DFT results

Within r2SCAN+D3, monoclinic calcium tetraborate [P2_1/c, monoclinic] is found to have a unit cell volume (Z = 8) of 935.0 Å³. monoclinic Y4Si3Ge [Cm, monoclinic] was studied in r2SCAN meta-GGA, where its cell volume V equals 351.5 Å³ and its number of atoms in the cell equals 16. Within r2SCAN+rVV10, Sb2C6AsF9 [Pm] is found to have a unit cell volume (18 atoms) of 249.7 Å³. triclinic NiGe2O5 [P-1, triclinic] was studied in HSE06 hybrid DFT, where its volume of the conventional unit cell equals 161.8 Å³ and its number of atoms in the cell equals 16. Within HISS+SOC, monoclinic AlSiGe2C3N [Pm, monoclinic] is found to have a conventional cell volume (8 atoms) of 87.90 Å³. Within PET-MAD-S 1.6+D3(BJ) (machine-learned potential), monoclinic As2SO2 [C2, monoclinic] is found to have a unit cell volume (10 atoms) of 193.2 Å³. orthorhombic potassium cyanide [Imm2, orthorhombic] was studied in DFT (PBE), where its unit cell volume equals 142.0 Å³, its number of atoms in the cell equals 6 and its volume per atom equals 23.67 Å³. Within DFT-LDA, UIrSi2 [Immm] is found to have a unit cell volume of 537.2 Å³ and a number of formula units Z of 8. Within r2SCAN meta-GGA, Cu2V2O7 [P-1] is found to have a unit cell volume of 267.1 Å³ and a number of atoms in the cell of 22. Within PBE+U, cubic Ba2GdReO6 [Fm-3m, cubic] is found to have a unit cell volume (40 atoms) of 617.6 Å³ and a volume per atom of 15.44 Å³. Within r2SCAN+rVV10, tetragonal Hf2Al [I4/mcm, tetragonal] is found to have a unit-cell volume of 240.8 Å³ and a number of formula units Z of 4. Within DFT (PBEsol), rhombohedral LaLuPS [R3m, rhombohedral] is found to have a volume of the conventional unit cell (hexagonal axes) of 269.4 Å³ and a number of formula units Z of 3. cubic BaCaZnMg [F-43m, cubic] was studied in r2SCAN+rVV10, where its unit cell volume equals 514.6 Å³ and its number of formula units Z equals 4. rhombohedral Au2NiSn3 [R-3c, rhombohedral] was studied in DFT (PBE), where its unit cell volume (hexagonal axes, 36 atoms) equals 777.0 Å³ and its volume per atom equals 21.58 Å³. Within PET-OMAD-S (machine-learned potential), cubic strontium titanium oxide is found to have a volume of the conventional unit cell of 58.85 Å³ and a number of formula units Z of 1. Within r2SCAN+rVV10, SrYCuTe3 [Cmcm] is found to have a unit cell volume of 705.1 Å³ and a number of atoms in the cell of 24. rhombohedral cadmium aluminate [R3m, rhombohedral] was studied in r2SCAN meta-GGA, where its volume of the unit cell (hexagonal axes) equals 1772 Å³, its number of atoms in the cell equals 168 and its volume per atom equals 10.55 Å³. ScHfCu2 [P4/mmm] was studied in MACE-MPA-0 (machine-learned potential), where its cell volume equals 68.40 Å³ and its number of formula units Z equals 1. Within r2SCAN meta-GGA, tetragonal MnRhAl2 [P4/mmm, tetragonal] is found to have a conventional cell volume of 53.64 Å³ and a number of formula units Z of 1. Within PET-OMAD-S (machine-learned potential), tetragonal InGaAlBAs4 [I-4, tetragonal] is found to have a unit cell volume of 341.0 Å³, a number of formula units Z of 2 and a volume per atom of 21.31 Å³. Within r2SCAN meta-GGA, Ba6NiAg [P-31c] is found to have a unit cell volume of 832.2 Å³ and a number of atoms in the cell of 16. Within MACE-MPA-0 (machine-learned potential), TaW2Nb2 [I4/mmm] is found to have a cell volume V of 173.2 Å³ and a number of formula units Z of 2. La12Ni23Rh36Pd [P-6m2] was studied in r2SCAN meta-GGA, where its unit-cell volume (72 atoms) equals 1156 Å³ and its volume per atom equals 16.06 Å³. C54 titanium disilicide was studied in DFT (PBEsol), where its cell volume V equals 332.1 Å³, its number of formula units Z equals 8 and its volume per atom equals 13.84 Å³.